| Crystal | Space group | System | Method | Remark | Result |
|---|---|---|---|---|---|
| AgAuCaLa | F-43m | - | DFT-PBEsol | - | average DOS within approximately ±0.2 eV of the Fermi level 0.728 states/eV per atom; mean Fermi speed 4.507 10⁵ m/s; Voigt–Reuss–Hill shear modulus 22.41 GPa; isotropic Young's modulus in the Voigt–Reuss–Hill (VRH) scheme 60.01 GPa; C11 87.07 GPa; C12 49.63 GPa |
| Ni2Ir2V | C2/m | - | DFT-PBEsol | doubtful: the average over energy may be far from the value at the Fermi level itself, and can even change the other way | average DOS within approximately ±0.2 eV of the Fermi level 1.285 states/eV per atom |
| WRh4 | I4/m | - | EV93 | - | average DOS within approximately ±0.2 eV of the Fermi level 1.220 states/eV per atom |
| BaCa4Zn | P4/mmm | (110) surface, 10.8 Å film | hybrid DFT (HSE06) | doubtful | average DOS within approximately ±0.2 eV of the Fermi level 0.996 states/eV per atom |
| BiSc2Se | R3m | - | DFT-PBEsol | - | average DOS within approximately ±0.2 eV of the Fermi level 0.707 states/eV per atom; mean Fermi speed 3.226 10⁵ m/s |
| CrMo2W2C5 | Amm2 | biaxially strained by -4.5% in the (001) plane | r2SCAN-L | - | average DOS within approximately ±0.2 eV of the Fermi level 0.196 states/eV per atom |
| Y2SiSe | R-3m | - | HSEsol+SOC | - | average DOS within approximately ±0.2 eV of the Fermi level 0.153 states/eV per atom; mean Fermi speed 5.849 10⁵ m/s |
| GaAlTe2 | P4/nmm | biaxially strained by -1.5% in the (001) plane | v2-sregTM | doubtful: the k-mesh, or the interpolation on it, may be too coarse | average DOS within approximately ±0.2 eV of the Fermi level 0.449 states/eV per atom |